{"compound": "BeCN2", "space_group": "I-42d", "method": "DFT (r2SCAN)", "remark": "signs depend on the cell's orientation", "piezoelectric coefficient d14 [pC/N]": -3.7, "piezoelectric coefficient d36 [pC/N]": 2.2}
{"compound": "Sr3TiMo2O9", "space_group": "C2", "method": "r2SCAN+U and PBEsol+U", "remark": "signs depend on the cell's orientation", "piezoelectric coefficient d14 [pC/N]": -1.5, "piezoelectric coefficient d16 [pC/N]": 3.7, "piezoelectric coefficient d21 [pC/N]": -0.2, "piezoelectric coefficient d22 [pC/N]": 2.6, "piezoelectric coefficient d23 [pC/N]": -0.4, "piezoelectric coefficient d25 [pC/N]": 0.0}